DFT results

Zr₄ZnSi (zirconium zinc silicide) (P4/mcc) by r²SCAN -> states at the Fermi level per eV per atom of its element (Zr 4d) 1.16, states at the Fermi level per eV per atom of its element (Zn 3d) 0.024, states at the Fermi level per eV per atom of its element (Si 3p) 0.17